[r2SCAN+rVV10] BaEuH2I2 (P4mm): band centre from the valence band top (filled shells, H 1s) = -3.54 eV, electrons per atom (filled shells, I 5p) = 5.5, band centre from the valence band top (filled shells, I 5p) = -4.11 eV
[r2SCAN+rVV10] NpPdBr₆ (C2/m): band centre from the valence band top (filled shells, Br 4p) = -2.23 eV